Computed values

When BaGeF₆ [R3̄m] is calculated with r2SCAN, the centre of the filled Ba p states is -8.50 eV.